| formula | symmetry | functional | effective mass of holes within the layers [mₑ] | hole density-of-states effective mass [mₑ] | effective density of states at the valence band edge at 300 K [per cm³] | valence-band separation Ev1 − Ev2 within the VBM spin channel [eV] | splitting between the highest spin-up and highest spin-down valence states [eV] |
|---|---|---|---|---|---|---|---|
| triclinic C₁₆H₂₀CoMo₆N₆O₂₂ | P1̄ | r2SCAN+rVV10 | 12 | 8.3 | 6e+20 | 0.01 | 0.58 |